DFT results

C6H6N4O3Pb (P-1) by HSE06 -> calculated minimum direct energy gap 3.65 eV, calculated electronic band gap Eg with SOC included 3.57 eV, calculated Eg^dir (with SOC) 3.63 eV